With r2SCAN+rVV10, we obtain for C17H16O3 (Pc) an average C Bader charge of 0.15 e, an average H Bader charge of 0.05 e and an average O Bader charge of -1.15 e. With DFT (r2SCAN), we obtain for MnNbVSe4 (Cm) a bulk resistivity times mean free path along the axis where the product is largest of 407 ×10⁻¹⁶ Ω m². Calculations on the Cd0.8125Zn0.1875Se–Hg0.25Cd0.25Mg0.5S0.4375Se0.5625 heterointerface on InP(001) with HSE06 with spin–orbit coupling yield a conduction band offset E_c(Hg0.25Cd0.25Mg0.5S0.4375Se0.5625) − E_c(Cd0.8125Zn0.1875Se) of 0.153 eV, a valence band offset E_v(Cd0.8125Zn0.1875Se) − E_v(Hg0.25Cd0.25Mg0.5S0.4375Se0.5625) of 0.443 eV, a calculated band gap E_g of Cd0.8125Zn0.1875Se of 1.46 eV and a calculated band gap E_g of Hg0.25Cd0.25Mg0.5S0.4375Se0.5625 of 2.05 eV. With r2SCAN+rVV10 shifted to the HSE06 gap, we obtain for tetragonal FrNaCdS2 (No. 119) a calculated onset–gap separation (E_onset − E_gap) of 0.11 eV, an E_onset (direct absorption, α = 10/μm) of 3.75 eV, an α at 589 nm (direct transitions only) of 0.00 per μm and an ideal PCE at 0.5 μm absorber thickness (direct transitions only) of 9.3 %. When MgAl2O4 (Fd-3m) is measured, the cohesive energy is 6.101 eV per atom. When MgAl2O4 (spinel, Fd-3m) is measured, the density is 3.6 g/cm³ (296 K). Calculations on orthorhombic magnesium aluminium oxide (No. 63) with DFT (r2SCAN) yield a theoretical density of 3.96 g cm⁻³, an energy relative to the most stable decomposition products of 97 meV/atom and a cohesive energy per atom of 6.05 eV atom⁻¹. With DFT (r2SCAN), we obtain for orthorhombic SrGa4S7 (No. 31) (at 300 K) a 50% thermal conductivity accumulation frequency of 30 1/cm and a 90% thermal conductivity accumulation frequency of 122 1/cm. With DFT (r2SCAN), we obtain for tetragonal YV2Ga2 (No. 139) (at 10 GPa) a lowest q = 0 optical phonon frequency ν_opt (minus sign if imaginary) of 160.3 1/cm. Calculations on rhombohedral Na4Sn2Si3O12 (No. 167) with DFT (r2SCAN) yield a formation enthalpy of -2.44 eV atom⁻¹. Calculations on Cu2Te2Se5 (C2/m) with hybrid DFT (HSE06) yield a calculated E_g^SOC of 0.00 eV. With G0W0@r2SCAN (with r2SCAN's spin-orbit coupling added), we obtain for monoclinic NaBaBS3 (No. 14) a calculated lowest direct energy gap at the G0W0 level including spin–orbit interaction of 4.54 eV and a calculated offset of the smallest direct gap above the band gap in G0W0 with SOC of 0.18 eV. Calculations on Sc3MgIn4 (I4/mmm) with DFT (r2SCAN) yield a 3d orbital population per Sc atom (occupied states) of 1.9, a centroid of the occupied Sc 3d PDOS (E_F = 0) of -1.38 eV, a 5s orbital population per In atom (occupied states) of 1.2, a centroid of the occupied In 5s PDOS (E_F = 0) of -5.81 eV, a 5p orbital population per In atom (occupied states) of 2.5 and a centroid of the occupied In 5p PDOS (E_F = 0) of -2.61 eV. With DFT (r2SCAN), we obtain for orthorhombic Ta2Co3Rh3 (No. 47) a G-modulus of 112 GPa, a modulus of elasticity in tension of 290 GPa, a Poisson ratio of 0.30, a theoretical density of 13.1 g cm⁻³, a bulk modulus B of 230 GPa and a universal elastic anisotropy index of 1.4.